Computed values

Within r2SCAN+U, AlCoLa2O6 [R-3, #148] (absolute temperature 600 K) is found to have a lattice thermal conductivity of 2.8 W/(m K), an isotopically pure lattice thermal conductivity of 2.8 W/(m K), a lattice thermal conductivity in 100 nm grains of 2.7 W/(m K), a lattice thermal diffusivity of 0.80 mm²/s, an isochoric heat capacity of 3.52 MJ/(m³ K) and a heat capacity weighted anharmonic linewidth percent of frequency of 5.1.
The (100) surface plane of PdRbCsSe2 [Imm2, #44] (slab thickness = 11.5 Å) was studied in HSE06 (remark: doubtful: it includes the strain energy of another functional's geometry), where its surface energy equals 0.57 J/m².
Within r2SCAN+rVV10, Pd(100)/CrB4(101) is found to have a work of separation of 3.92 J/m², a shortest distance across of 2.11 Å and a contact potential of -0.15 eV.
Within r2SCAN, RhZrGe [P-62m, #189] is found to have a resistivity times mean free path along worst axis of 23.0 ×10⁻¹⁶ Ω m².
InNaO2 [R-3m, #166] (absolute temperature 600 K) was studied in r2SCAN, where its lattice thermal conductivity equals 5.0 W/(m K), its isotopically pure lattice thermal conductivity equals 5.1 W/(m K), its lattice thermal conductivity in 100 nm grains equals 4.1 W/(m K), its lattice thermal diffusivity equals 1.6 mm²/s, its isochoric heat capacity equals 3.19 MJ/(m³ K) and its heat capacity weighted anharmonic linewidth percent of frequency equals 5.5.
Within r2SCAN+rVV10, InNb3O9 [P21/m] is found to have a bulk modulus of 138 GPa.
Within PBE0, Ga2CoO4 [Imma, #74] (structure from r2SCAN with a Hubbard U correction) is found to have a computed least direct gap of 3.35 eV.
CdHgZn2S4 [I-42m] (+2% uniaxial strain along [001]) was studied in HSE06, where its computed smallest direct gap equals 1.987 eV, its energy relative to the unstrained cell equals 1.168 meV/atom and its uniaxial stress, positive in tension equals 0.884 GPa.
Within r2SCAN, La2Ru3Ge5 [Ibam] is found to have an electrons per atom (filled shells, Ge 4s) of 1.3, a band centre from the Fermi level (filled shells, Ge 4s) of -8.90 eV, an electrons per atom (filled shells, Ge 4p) of 2.6 and a band centre from the Fermi level (filled shells, Ge 4p) of -3.41 eV.
Re2MoB6 [P63/mmc, #194] was studied in r2SCAN, where its volume equals 9.1 Å³ per atom.
The (100) surface plane of GaCd2AgS4 [I-42m, #121] (slab thickness = 14.4 Å) was studied in r2SCAN, where its surface ionization energy equals 6.52 eV.
alpha-quartz-type BPO4 was studied in r2SCAN, where its mean on site force constant (B) equals 477 N/m, its mean on site force constant (P) equals 1081 N/m and its mean on site force constant (O) equals 452 N/m.